First-principles data

Q: What does r²SCAN+rVV10 give for C12H14Cl2N2OS in P-1, #2?
A: The shear modulus is 5.1 GPa, the Young's modulus E is 13.3 GPa, the negative ratio of transverse to axial strain is 0.30, the calculated density is 1.51 g/cm³, the bulk modulus of elasticity is 10.7 GPa and the A^U is 2.7.

Task: estimate the OFR2 result for Hf4TiMo in Amm2 (at 2 GPa).
Answer: DOS within ~0.2 eV of EF 1.144 states/eV per atom